First-principles data

At the r2SCAN level, tetragonal Mg5Au3 (I4/mcm, No. 140) shows a Drude plasma frequency of 5.16 eV, an RMS Fermi velocity of 7.98 ×10⁵ m/s, an electrical resistivity times electron MFP of 15.8 ×10⁻¹⁶ Ω m², a minimum plasma energy ħω_p of 4.99 eV, an ωp,max of 5.49 eV and a resistivity–mean free path product along the best axis of 14.6 ×10⁻¹⁶ Ω m².
At the r2SCAN level, tetragonal Y2MnFeSi2 (P-4m2, No. 115) shows an Y-4d N(EF) per eV per Y atom of 0.83, a Mn-3d N(EF) per eV per Mn atom of 0.50, a Fe-3d N(EF) per eV per Fe atom of 0.67 and a Si-3p N(EF) per eV per Si atom of 0.16.
According to r2SCAN with HSE06 band edges, erbium at the gallium position (Er(Ga)) in GaN (at the chemical potential limit most favorable to the defect) has a formation energy in the 0 charge state with the Fermi level at the valence band maximum of 1.56 eV.
According to r2SCAN, tetragonal Pb2IrO4 (P4_2/mbc, No. 135) has a density ρ of 9.59 g/cm^3, an atomisation energy per atom of 4.53 eV/atom and a N(EF) of 0.257 per eV per atom.
According to r2SCAN, tetragonal La2RuRh3As4 (P-4m2, No. 115) has a mean Bader charge on lanthanum atoms of 1.58 e, a mean Bader charge on ruthenium atoms of -0.27 e, a mean Bader charge on rhodium atoms of -0.54 e and a mean Bader charge on arsenic atoms of -0.32 e.
At the r2SCAN+rVV10 level, triclinic CsSnSe3 (P-1, No. 2) shows a bulk modulus B0 of 17 GPa.
At the r2SCAN+U level, monoclinic RbMnF4·H2O (C2/c, No. 15) shows an energy above the hull (EAH) of 0.0 meV atom⁻¹ and a density ρ of 3.41 g/cm^3.
According to r2SCAN+rVV10, Na (110)/polar orthorhombic hafnia-structured HfO2 (100) has an interface spacing of 1.47 Å.
According to r2SCAN+U, tetragonal BiMnRhO6 (P4_2nm, No. 102) has a Bi-6s N(EF) per eV per Bi atom of 0.028, a Bi-6p N(EF) per eV per Bi atom of 0.036, a Mn-3d N(EF) per eV per Mn atom of 0.33, a Rh-4d N(EF) per eV per Rh atom of 2.02 and an O-2p N(EF) per eV per O atom of 0.28.
According to PBEsol, SrCuH4 (I4/mcm) has a density of states within about 0.4 eV of the Fermi energy of 0.303 states/eV per atom.
According to PBEsol, orthorhombic Ni3Cd (Pmm2, No. 25) has an atomic volume of 12.5 Å³/atom.
At the r2SCAN with HSE06 band edges level, Si on Ga's site in luzonite-type InGa3P4 (P-43m) (in the growth that favours it most) shows a formation energy in the +1 charge state with the Fermi level at the valence band maximum of -0.78 eV, a formation energy in the 0 charge state with the Fermi level at the valence band maximum of 1.24 eV and a formation energy in the -1 charge state with the Fermi level at the valence band maximum of 3.70 eV.
According to r2SCAN, monoclinic Hf2Mo3Si4 (P2_1/c, No. 14) has a first-neighbor distance r(Mo–Si) of 2.46 Å, a closest Si–Si contact distance of 2.46 Å and a first-neighbor distance r(Hf–Si) of 2.70 Å.
According to r2SCAN+U, trigonal NiV2O6 (P-31m, No. 162) (remark: has imaginary modes; without LO-TO splitting) has an ω_max(Γ) of 715 cm-1.
According to PBEsol, orthorhombic Ag2O3 (Fdd2, No. 43) (+3% uniaxial strain parallel to [001]) has an energy relative to the unstrained structure of 1.144 meV atom⁻¹ and a uniaxial stress (+ tensile, − compressive) of 0.984 GPa.
At the r2SCAN level, TiIr3Ga2 (Cmmm) shows a mean Bader charge on titanium atoms of 1.61 e, a mean Bader charge on iridium atoms of -1.06 e and a mean Bader charge on gallium atoms of 0.78 e.
According to r2SCAN+rVV10 with HSE06 band edges, tetragonal HfO2 (001) on a tetragonal MnF2 (100) substrate has a valence band offset ΔEv (positive if lower in MnF2) of -0.452 eV and a conduction band offset ΔEc (positive if lower in MnF2) of 1.04 eV.
According to r2SCAN, tetragonal CaNi9Si2 (I4_1/amd, No. 141) has a reflectivity (450 nm) of 62 %, a reflectivity (550 nm) of 63 %, a reflectivity (633 nm) of 64 % and a reflectivity (650 nm) of 64 %.
According to r2SCAN, tetragonal Li3AuO3 (P4_2/mnm, No. 136) (T = 300 K) has a phononic part of the thermal conductivity for heat flow along the crystallographic a axis of 7.1 W/m·K, a κL along b of 7.1 W/m·K and a c-axis lattice thermal conductivity of 5.2 W/m·K.
According to r2SCAN+rVV10, cubic Si (100)/tetragonal CuPN2 (101) has a work of separation of 2.65 J/m^2, a minimum atom–atom distance between film and substrate of 1.72 Å and an interface dipole of -0.454 eV.
At the r2SCAN+U level, triclinic CuMgP2O7 (P-1, No. 2) shows a mean Bader atomic volume of copper of 10.3 Å³, a mean Bader atomic volume of magnesium of 4.7 Å³, a mean Bader atomic volume of phosphorus of 2.7 Å³ and a mean Bader atomic volume of oxygen of 13.9 Å³.
At the PBE0 level, a vacancy–antimony defect pair (Vac(Sn)–Sb(Sn)) in cassiterite (SnO2) (remark: Sb_Sn–v_Sn can rearrange into a lower defect; v_Sn(-4) may not be converged; v_Sn can rearrange into a lower defect) shows an E_bind ((Sb(Sn)–Vac(Sn))′′′ from Sb(Sn)• + Vac(Sn)′′′′, energy released on pairing) of 1.98 eV.
At the r2SCAN+rVV10 level, perovskite BaZrS3 (Pnma, No. 62) shows an energy above the hull (EAH) of 0.0 meV atom⁻¹, an atomisation energy per atom of 5.65 eV/atom and a density ρ of 4.34 g/cm^3.
At the r2SCAN level, orthorhombic V12Al3Sn (Pmmm, No. 47) shows a Fermi-level DOS including spin-orbit effects of 1.04 per eV per atom.